Simulation summary

formula  symmetry  method  result
Sn2ZnF6  Immm  LDA  volume of the unit cell (Z = 2) 248.5 Å³; volume per atom 13.81 Å³
LaHgPb  P63mc  HSE06  unit-cell volume 173.8 Å³; number of atoms in the cell 6; volume per atom 28.97 Å³
orthorhombic YNi₄Ga  Cmmm  r2SCAN  unit cell volume 165.4 Å³; number of atoms in the cell 12
monoclinic Hg₃NBr₃  Pm  r2SCAN  unit-cell volume 191.2 Å³; number of atoms in the cell 7